Simulation summary

BiPdS (space group P213); r²SCAN; Re(ε) at 633 nm: 3.7; ε″(633 nm): 18
orthorhombic Ti5Cr intermetallic (space group Cmmm); PET-OMat-S (machine-learned potential); lowest optical-branch frequency at the BZ center (negative for an imaginary mode): -33.49 1/cm
triclinic AgTi4P6O24 (space group P-1); r²SCAN; slope of E_g versus pressure: 87.7 meV/GPa; computed V(dE_g/dV): -5.87 eV; inverse volume compressibility: 67.0 GPa
rhombohedral CrSb3P6O24 (space group R3); r2SCAN+U shifted to the HSE06 gap; static index of refraction (electronic only): 1.65; clamped-ion dielectric permittivity ε(∞): 2.74; index of refraction at 589 nm: 1.67; Δn (long-wavelength limit): 0.011; refractive-index anisotropy at 589 nm: 0.012; Abbe's number: 54
monoclinic cesium cadmium vanadium bromide (CsCdVBr6) (space group C2); r2SCAN+U+rVV10; electron DOS effective mass: 8.6 m_0; N_C (300 K): 6.3e+20 cm⁻³; gap to the next-higher conduction band in the same spin channel: 1.21 eV; valence-band hole effective mass: 23 m_0; hole DOS mass m_dh: 13 m_0; valence band effective density of states N_v at 300 K: 1.2e+21 cm⁻³
orthorhombic potassium magnesium chloride (KMg2Cl5) (space group Cmcm); HSE; computed E_g^dir: 6.07 eV; computed electronic band gap E_g with SOC included: 6.05 eV
tetragonal MoOCl4 (space group I4); DD-RSH-CAM; computed energy band gap: 2.84 eV
orthorhombic yttrium gallium oxide (Y3GaO6) (space group Cmc21), Y 3d XPS peak, reference: yttrium, in space group 194; r²SCAN; E_B measured from E_VBM: 154.91 eV; XPS binding energy shift: -0.89 eV; initial-state contribution to the binding energy shift: -3.34 eV; screening contribution to ΔE_B: 2.44 eV